First-principles data

- a-(ZnO)0.851(In2O3)0.149: r2SCAN+rVV10 (remark: a learned potential made the glass; this method failed its lab check; its conductivities tend to be low) Allen-Feldman thermal conductivity at 300 K 0.784 W/(m K), thermal diffusivity at 300 K 0.293 mm²/s
- a-In15S85: r2SCAN+rVV10 (remark: a learned potential made the glass; this method failed its lab check; its conductivities tend to be low) Allen-Feldman thermal conductivity at 300 K 0.177 W/(m K), thermal diffusivity at 300 K 0.126 mm²/s
- a-(TiO2)0.758(Ta2O5)0.205(Nb2O5)0.037: r2SCAN+rVV10 (remark: a learned potential made the glass; this method failed its lab check; its conductivities tend to be low) Allen-Feldman thermal conductivity at 300 K 0.918 W/(m K), thermal diffusivity at 300 K 0.376 mm²/s
- amorphous Ta69Si23Al8 oxide: r2SCAN+rVV10 (remark: a learned potential made the glass; this method failed its lab check; its conductivities tend to be low) Allen-Feldman thermal conductivity at 300 K 0.607 W/(m K), thermal diffusivity at 300 K 0.300 mm²/s